- Cs4 H6 Pt1 (Im-3m): r2SCAN+rVV10 Fermi-level density of states g(E_F) in the presence of SOC 0.39 per eV per atom
- ordered Hf3In0.75Al0.25 (P4/mmm): r²SCAN Fermi-level density of states g(E_F) in the presence of SOC 0.77 per eV per atom
- Be3 Pt4 Ta1 (P4/mmm): r²SCAN Fermi-level density of states g(E_F) in the presence of SOC 0.28 per eV per atom, cohesive energy with SOC 5.69 eV per atom
- Mg9 Sn5 (R-3): r²SCAN Fermi-level density of states g(E_F) in the presence of SOC 0.007 per eV per atom